Computed values

We ran TM on Al$_{5}$BP$_{6}$ (space group C2/m) and found that its calculated band gap is 0.00 eV.

We ran HSE06 on CuNiIO$_{6}$ (space group P4$_{2}$nm) and found that its calculated band gap is 1.08 eV.

We ran r2SCAN on Y$_{2}$IrPd (space group P4/mmm) and found that its colour CIELAB (L*) is 72, its colour CIELAB (a*) is 9, its colour CIELAB (b*) is 8 and its colour CIELAB (C*) is 12.

We ran r2SCAN on Zr$_{2}$PdPtGa$_{2}$ (space group P$\bar{6}$m2) and found that its plasma frequency is 3.56 eV, its rms Fermi velocity is 4.58 ×10⁵ m/s, its resistivity times mean free path is 19.6 ×10⁻¹⁶ Ω m², its lowest plasma frequency is 3.53 eV, its highest plasma frequency is 3.62 eV and its resistivity times mean free path along best axis is 16.1 ×10⁻¹⁶ Ω m².

We ran SevenNet-l3i5+D3(BJ) (machine-learned potential) on Sc4Se3SCl4 (space group Fmm2) (-1% biaxial strain in the (001) plane) and found that its lowest optical phonon at the zone centre (negative if imaginary) is 65.74 cm⁻¹.

We ran r2SCAN+U on La326 (space group I4/mmm) and found that its vibrational free energy (50 K) is 50 meV/atom, its vibrational free energy (100 K) is 48 meV/atom, its vibrational free energy (200 K) is 36 meV/atom, its vibrational free energy (298 K) is 15 meV/atom, its vibrational free energy (600 K) is -88 meV/atom and its vibrational free energy (1000 K) is -282 meV/atom.

We ran r2SCAN+U on cerium formate (space group R3m) and found that its electron density of states mass is 20 m_e, its effective density of conduction states at 300 K is 2.3e+21 per cm³, its distance to the next conduction band of its spin is 0.01 eV, its distance to the conduction bottom of the other spin is 0.63 eV, its hole density of states mass is 18 m_e and its effective density of valence states at 300 K is 1.9e+21 per cm³.

We ran a dielectric-dependent hybrid+SOC on the PbHfO$_{3}$–Sr$_{0.5}$Pb$_{0.5}$HfO$_{3}$ heterointerface, coherently strained to (001)-oriented PbHfO$_{3}$ and found that its hole barrier from the first layer into the second is -0.0252 eV, its calculated first layer's gap is 3.48 eV and its calculated second layer's gap is 4.30 eV.

We ran r2SCAN+rVV10 on MgInAlS$_{4}$ (space group Imma) and found that its energy above competing phases is 31 meV/atom.

We ran MACE-MPA-0 (machine-learned potential) on Ag$_{2}$HgSnS$_{4}$ (space group I$\bar{4}$2m) and found that its formation energy is -0.23 eV/atom.

When LuTi$_{2}$Ga$_{4}$ (space group I4/mmm) (ε_[001] = +2.4%, uniaxial) is calculated with PBEsol+DMFT, the largest lasting moment of a d shell in the paramagnet is 0.358 μB, the largest instantaneous moment of a d shell is 1.668 μB and the mass enhancement of the quasiparticles is 1.258.

We ran r2SCAN on GdFeSi (space group P4/nmm) and found that its formation energy is -0.52 eV/atom.

When Hf3ZnN (space group Cmcm) is calculated with Eliashberg theory (on r2SCAN's linear response, with PBEsol's spin-orbit correction), the Sommerfeld coefficient γ in r2SCAN, with any correction for spin-orbit coupling is 10.86 mJ/(mol K²), the superconducting temperature by anisotropic Eliashberg theory in r2SCAN, with any correction for spin-orbit coupling is 1.1 K, the electron-phonon coupling λ is 0.49, the superconducting temperature by isotropic Eliashberg theory is 1.0 K, the spread of the superconducting gap over the Fermi surface in r2SCAN, with any correction for spin-orbit coupling is 33 % and the London penetration depth without defects in r2SCAN, with any correction for spin-orbit coupling is 63 nm.

We ran r2SCAN on gadolinium cuprate (space group I4/mmm) and found that its quadrupole coupling size (Cu) is 3.91 MHz and its highest NQR line (Cu) is 1.95 MHz.

When Hf at the Y position in YRh$_{2}$GaSi (space group P4/nmm) (substitution level 1/8) is calculated with r2SCAN+SOC, the density of states within about 0.4 eV of the Fermi level is 0.430 states/eV per atom.

When the (100) LuMgAu$_{2}$Sn$_{2}$ surface (space group P$\bar{4}$m2) is calculated with r2SCAN, the work function is 4.12 eV.